Simulation summary

- orthorhombic NiFe (Fmmm, no. 69): PBEsol unit cell volume 345.8 Å³, number of atoms in the cell 32